Computed values

Calculations on a RbF(100)/RbNdS2(10-11) junction with r2SCAN+rVV10 with HSE06 band edges (remark: 4f levels left out) yield a barrier height for holes going from the film to the substrate of -2.35 eV and a barrier height for electrons going from the substrate to the film of 2.31 eV. Calculations on Zn2SnGeN4 (Pmn21) with r2SCAN meta-GGA yield a most intense Raman peak of 612 cm^-1, an area fraction of the most intense Raman line in per cent of 51, a Raman scattering efficiency of the most intense mode of 1100 ×10⁻⁹ per cm per sr, a total Raman efficiency S_tot of 2100 ×10⁻⁹ per cm per sr and an isotropic average of the electronic dielectric tensor of 6.29.